DFT results

r2SCAN+rVV10 gives ordered Ga0.5Al0.5Br2 (Pnna) a unit cell volume of 735.6 Å³ and a number of atoms in the cell of 24.
r2SCAN+rVV10 predicts that rock salt PaN has a cell volume (8 atoms) of 120.0 Å³.
r2SCAN predicts that Sc4AgAl3 (Pmmm) has a cell volume of 156.2 Å³ and a number of atoms in the cell of 8.
r2SCAN predicts that ScInN2 (Pmn2_1) has a volume of the unit cell of 119.4 Å³, a number of formula units Z of 2 and a volume per atom of 14.92 Å³.
r2SCAN gives ScS (P6_3/mmc) a cell volume V (4 atoms) of 72.12 Å³.
r2SCAN gives Rb2InPaO5 (Ima2) a volume of the conventional unit cell of 651.6 Å³ and a number of formula units Z of 4.
r2SCAN gives Sc6NbAl3 (P2_1/m) a unit cell volume (20 atoms) of 413.8 Å³ and a volume per atom of 20.69 Å³.
r2SCAN gives BaWSiN4 (P6_3) a unit-cell volume of 230.3 Å³, a number of atoms in the cell of 14 and a volume per atom of 16.45 Å³.
PBEsol gives CaY3Zn8 (R3m) a conventional cell volume (hexagonal axes) of 663.4 Å³, a number of atoms in the cell of 36 and a volume per atom of 18.43 Å³.
r2SCAN predicts that Co2N (P-4m2) has a unit-cell volume (3 atoms) of 29.97 Å³.
SevenNet-0 (machine-learned potential) predicts that Sr5SbP2O12 (P2/m) has a cell volume (Z = 1) of 254.5 Å³.
r2SCAN gives SrBiMnFeO5 (P4/nmm) a unit-cell volume of 236.0 Å³ and a number of formula units Z of 2.
PBEsol gives Rb2VCl3F (Immm) (remark: not the ground state) a volume of the conventional unit cell of 339.2 Å³, a number of formula units Z of 2 and a volume per atom of 24.23 Å³.
TM predicts that HfRu2Si2 (I4/mmm) has a unit cell volume (Z = 2) of 151.7 Å³ and a volume per atom of 15.17 Å³.
LDA gives ordered Ta0.5Nb0.5C (P4/mmm) a unit cell volume of 42.99 Å³ and a number of atoms in the cell of 4.
MACE-MPA-0 (machine-learned potential) gives ordered Ba0.5Sr0.5GeO3 (P4/mmm) a cell volume V of 120.1 Å³, a number of atoms in the cell of 10 and a volume per atom of 12.01 Å³.
PET-OMat-S (machine-learned potential) gives LaHfIr2 (P4/mmm) a unit-cell volume of 80.38 Å³ and a number of formula units Z of 1.
PBEsol gives IrSn2 (Fm-3m) a unit cell volume (Z = 4) of 255.8 Å³.
PBEsol gives GeSi3C3Sn (Cm) a unit cell volume of 221.3 Å³ and a number of atoms in the cell of 16.
PBEsol gives BaPb3Al2Nb2O12 (I4mm) a unit-cell volume of 491.0 Å³ and a number of formula units Z of 2.
LDA predicts that B2 HfRu (Pm-3m) has a unit cell volume (Z = 1) of 32.18 Å³.
PBEsol predicts that SrLuSb (I4/mmm) has a unit cell volume of 369.8 Å³ and a number of atoms in the cell of 12.
LDA predicts that In2AlPSb2 (I-4m2) has a conventional cell volume (Z = 2) of 345.7 Å³ and a volume per atom of 28.81 Å³.
PBE+D3(BJ) gives BiNbTe4 (P2_1/m) a conventional cell volume (12 atoms) of 338.8 Å³.